DFT results

[SevenNet-0 (machine-learned potential)] Mg3GeTe4 (I-42m): cell volume V (16 atoms) = 565.2 Å³
[r2SCAN+SOC] tetragonal silver gallium tin sulfide (AgGaSnS4) (I-4, tetragonal): cell volume V = 339.7 Å³, number of formula units Z = 2
[rev-vdW-DF2] TaGe2 (I4/mmm): cell volume V = 97.45 Å³, number of atoms in the cell = 6, volume per atom = 16.24 Å³
[DFT (PBE)] monoclinic cesium sodium lanthanum iodide (Cs2NaLaI6) (P21/c, monoclinic): cell volume V (20 atoms) = 992.4 Å³
[r2SCAN meta-GGA] tetragonal titanium platinum phosphide (TiPt5P) (P4/mmm, tetragonal): cell volume V = 106.4 Å³, number of formula units Z = 1, volume per atom = 15.20 Å³
[PET-OMat-S (machine-learned potential)] trigonal yttrium aluminum nitride (YAlN2) (P3m1, trigonal): cell volume V (Z = 1) = 57.96 Å³, volume per atom = 14.49 Å³
[DFT (PBEsol)] tetragonal intermetallic Hf5RhCo4 (P4/mmm, tetragonal): cell volume V = 153.3 Å³, number of formula units Z = 1, volume per atom = 15.33 Å³
[r2SCAN meta-GGA] LaPrMg4 (P4/nmm): cell volume V (Z = 2) = 332.8 Å³, volume per atom = 27.73 Å³
[r2SCAN meta-GGA] orthorhombic barium magnesium fluoride (BaMgF4) (Cmcm, orthorhombic): cell volume V = 340.8 Å³, number of formula units Z = 4
[HISS+SOC] orthorhombic Al3GaPSb3 (Amm2, orthorhombic): cell volume V = 425.1 Å³, number of atoms in the cell = 16
[r2SCAN meta-GGA] orthorhombic indium vanadium oxide (In3VO4) (Imm2, orthorhombic): cell volume V = 296.6 Å³, number of formula units Z = 2, volume per atom = 18.54 Å³
[r2SCAN meta-GGA] hcp Pt (P63/mmc, hexagonal): cell volume V (2 atoms) = 31.05 Å³
[PET-OMat-S (machine-learned potential)] VPtSi (F-43m): cell volume V = 197.5 Å³, number of atoms in the cell = 12
[PET-OMAD-S (machine-learned potential)] hexagonal Ta2Nb2CN3 (P-6m2, hexagonal): cell volume V (Z = 1) = 86.08 Å³
[r2SCAN+SOC] trigonal cesium calcium lanthanum chloride (CsCaLaCl6) (P312, trigonal): cell volume V = 345.9 Å³, number of atoms in the cell = 9
[r2SCAN+rVV10] triclinic C28H34 (P-1, triclinic): cell volume V (Z = 1) = 521.4 Å³